[r2SCAN+rVV10] MgHgZn2Se4 (I-42m): ΔEf = -0.82 eV/atom
[r²SCAN] LiGe (#141): ΔEf = -0.27 eV/atom
[PET-OMat-S (machine-learned potential)] Sc3Ru2Si (#123): ΔEf = -0.62 eV/atom
[PET-MAD-S 1.6 (machine-learned potential)] Al5P2As3 (C2): ΔEf = -0.66 eV/atom
[HSE06] Mg3Si2 (#127): ΔEf = -0.04 eV/atom
[r²SCAN] SrPb3O (#129): ΔEf = -1.10 eV/atom
[GGA-PBE] TlInP2Se6 (#2) (remark: it relaxed far from the starting structure): ΔEf = -0.29 eV/atom
[r2SCANh] MnW6O12 (#148): ΔEf = -1.97 eV/atom
[HSE06] ZnSiSbAs (#9): ΔEf = -0.14 eV/atom
[HSE06] MgScAu (P-62m): ΔEf = -0.62 eV/atom
[PET-MAD-S 1.6 (machine-learned potential)] B4PAsSb2 (#25): ΔEf = 0.09 eV/atom
[HSE06] B3 MgS: ΔEf = -1.57 eV/atom [observed: MgS (Fm-3m): formation enthalpy -346 kJ/mol (298.15 K)]